DFT results

crystal & symmetry & functional & result \\
\hline
Rb3Pb2US6 & C2/m & r2SCAN+rVV10 & volume of the unit cell 692.6 Å³; number of atoms in the cell 24; volume per atom 28.86 Å³ \\
HfCa$_2$S$_4$ & I4/mmm & DFT (PBEsol) & volume of the unit cell 332.5 Å³; number of atoms in the cell 14 \\